DFT results

Q: What does phonons alone in r2SCAN, at 300 K give for the zirconium copper oxide Zr4CuO2 in Cmcm, #63?
A: The conduction-electron mean free path at room temperature calculated with r2SCAN plus any correction for spin-orbit interaction is 3.6 nm and the phonon-limited electrical resistivity at room temperature is 54.71 uOhm cm.